Within r²SCAN, monoclinic YScTl$_{2}$S$_{4}$ (P2/m) is found to have a volume of the conventional unit cell (8 atoms) of 198.2 Å³.
Within r²SCAN, Fe6TbGe6 (Cmcm, No. 63) is found to have a volume of the conventional unit cell of 742.6 Å³ and a number of formula units Z of 4.
SrAu5In (I-4m2) was studied in r²SCAN, where its volume of the conventional unit cell (14 atoms) equals 290.6 Å³.
monoclinic RbNaZnO$_{2}$ (C2/c) was studied in HSE, where its volume of the conventional unit cell equals 318.7 Å³, its number of formula units Z equals 4 and its volume per atom equals 15.94 Å³.
Within r²SCAN, Rh2CuAuZn2Ge (I4mm) is found to have a volume of the conventional unit cell of 193.2 Å³ and a number of formula units Z of 2.
Within r²SCAN, tetragonal GeBiSbS$_{4}$ (I-4m2) is found to have a volume of the conventional unit cell of 334.8 Å³ and a number of formula units Z of 2.
Within MACE-MPA-0 (machine-learned potential), monoclinic InGaB$_{2}$As$_{3}$Sb (Cm) is found to have a volume of the conventional unit cell of 329.9 Å³ and a number of atoms in the cell of 16.
PuRh3 (Pm-3m) was studied in PET-OMat-S (machine-learned potential), where its volume of the conventional unit cell equals 65.61 Å³, its number of atoms in the cell equals 4 and its volume per atom equals 16.40 Å³.
Within r²SCAN, monoclinic Ti$_{2}$SiGe (C2/m) is found to have a volume of the conventional unit cell of 121.4 Å³, a number of formula units Z of 2 and a volume per atom of 15.18 Å³.
Within r²SCAN, cubic Ca$_{16}$Ir (Im-3m) is found to have a volume of the conventional unit cell (Z = 2) of 1397 Å³.
Within GGA-PBEsol, tetragonal Ta$_{2}$Pt (I4/mcm) is found to have a volume of the conventional unit cell (Z = 4) of 207.4 Å³.
monoclinic ScInTe$_{2}$ (C2/m) was studied in r²SCAN+SOC, where its volume of the conventional unit cell (Z = 2) equals 246.9 Å³.
orthorhombic Sb$_{4}$N$_{6}$Se (Pnnm) was studied in SevenNet-l3i5 (machine-learned potential) (remark: doubtful: it relaxed to a cell whose proportions differ from the given one's by over 8%), where its volume of the conventional unit cell equals 497.0 Å³, its number of atoms in the cell equals 22 and its volume per atom equals 22.59 Å³.
Within MS-B86bl, hexagonal ScCu$_{2}$Al$_{3}$ (P6/mmm) is found to have a volume of the conventional unit cell of 95.06 Å³, a number of atoms in the cell of 6 and a volume per atom of 15.84 Å³.
Within r²SCAN, hexagonal MgZnO$_{2}$ (P-6m2) is found to have a volume of the conventional unit cell of 44.63 Å³, a number of formula units Z of 1 and a volume per atom of 11.16 Å³.
MgAgAs-type LuNiSb was studied in GGA-PBEsol, where its volume of the conventional unit cell (Z = 4) equals 235.7 Å³.
Within HSE, rhombohedral Cd$_{3}$Zn$_{4}$Se$_{7}$ (R3m) is found to have a volume of the conventional unit cell (hexagonal axes) of 1075 Å³, a number of atoms in the cell of 42 and a volume per atom of 25.58 Å³.
rhombohedral ordered Zr$_{0.5}$Hf$_{0.5}$O$_{2}$ (R-3m) was studied in LDA, where its volume of the conventional unit cell (hexagonal axes, 18 atoms) equals 188.5 Å³.
monoclinic Ba$_{4}$Zn$_{2}$PNAs$_{2}$ (Pm) was studied in PET-OMAD-S (machine-learned potential), where its volume of the conventional unit cell (Z = 1) equals 279.8 Å³.
Within SevenNet-0+D3(BJ) (machine-learned potential), trigonal ScGeTe$_{3}$ (P-31m) is found to have a volume of the conventional unit cell of 289.8 Å³ and a number of formula units Z of 2.
Within PET-OMat-S (machine-learned potential), orthorhombic ScNiCu (Cmcm) is found to have a volume of the conventional unit cell (12 atoms) of 177.0 Å³ and a volume per atom of 14.75 Å³.
Within r²SCAN, MgCr2V2S8 (Imm2) is found to have a volume of the conventional unit cell of 488.3 Å³ and a number of formula units Z of 2.
Within GGA-PBEsol, tetragonal Ir$_{2}$NiCuAl$_{2}$ (P4mm) is found to have a volume of the conventional unit cell (12 atoms) of 151.4 Å³.
Within PET-MAD-S 1.6 (machine-learned potential), monoclinic In$_{3}$GaAl$_{2}$P$_{2}$As$_{4}$ (Pm) is found to have a volume of the conventional unit cell (Z = 1) of 296.3 Å³.
Pd3Cu3Sn2 (Pmmm) was studied in HSE, where its volume of the conventional unit cell (Z = 1) equals 121.6 Å³.
Within r²SCAN, tetragonal CsKH$_{2}$I$_{4}$ (I422) is found to have a volume of the conventional unit cell of 631.8 Å³ and a number of formula units Z of 2.
Within HSE, monoclinic CaBi$_{4}$O$_{9}$ (P2/c) is found to have a volume of the conventional unit cell of 413.0 Å³, a number of formula units Z of 2 and a volume per atom of 14.75 Å³.
Within GGA-PBEsol, trigonal HfMn$_{3}$Ga$_{8}$ (P3m1) is found to have a volume of the conventional unit cell of 188.0 Å³ and a number of atoms in the cell of 12.
Within r²SCAN+U, monoclinic Cs$_{2}$Co(SO$_{4}$)$_{2}$·6H$_{2}$O (P2$_{1}$/c) is found to have a volume of the conventional unit cell (Z = 2) of 722.9 Å³.
monoclinic Al$_{4}$SbP$_{3}$ (P2$_{1}$) was studied in r²SCAN+D3(BJ)-ATM, where its volume of the conventional unit cell equals 327.6 Å³ and its number of formula units Z equals 2.
rhombohedral Be$_{3}$CdS$_{2}$Te$_{2}$ (R3m) was studied in GGA-PBE, where its volume of the conventional unit cell (hexagonal axes) equals 513.7 Å³, its number of atoms in the cell equals 24 and its volume per atom equals 21.40 Å³.
Within GGA-PBEsol, monoclinic ordered ScZnAl$_{0.5}$In$_{0.5}$O$_{4}$ (Cm) is found to have a volume of the conventional unit cell of 331.6 Å³ and a number of atoms in the cell of 28.